Computed values

At the DFT-r2SCAN level, Y3Pd8In (R3m) shows an imaginary dielectric function ε2 (interband only) at 3 eV of 12 and an imaginary dielectric function ε2 (interband only) at 5 eV of 7.2.
At the DFT-r2SCAN level, La2MgAu3Ge4 (P-4m2) shows an imaginary dielectric function ε2 (interband only) at 3 eV of 15 and an imaginary dielectric function ε2 (interband only) at 5 eV of 6.6.